First-principles data

[r2SCAN] Cu6MnSb6SiF42 (R-3, no. 148): density = 4.20 g/cm³, energy above competing phases = 66 meV/atom, cohesive energy = 3.81 eV/atom
[PBEsol] Ag3AuSe2 (R32, no. 155): lowest optical phonon at the zone centre (negative if imaginary) = 55.80 cm⁻¹
[r2SCAN] Ir2Al5 (P6_3/mmc, no. 194): states at the Fermi level per eV per atom of its element (Ir 5d) = 0.093, states at the Fermi level per eV per atom of its element (Al 3p) = 0.063
[PBEsol+D3] In2GaBSb4 (Pmm2, no. 25): density of states within about 0.4 eV of the Fermi level = 0.090 states/eV per atom